Formula  Symmetry  Case  Method  Cell efficiency under the laser at 638 nm [%]  Open-circuit voltage under the laser at 638 nm [V]  Short-circuit current per watt under the laser at 638 nm [mA/W]  Fill factor under the laser at 638 nm [%]
SiAs4Se8  P-4  light: 638, lifetime: 1, gap: HSE06, bands: semilocal  a photovoltaic cell's simulation (drift-diffusion, with HSE06's gap and AMSET on r²SCAN's bands)  30.6  1.16  433  61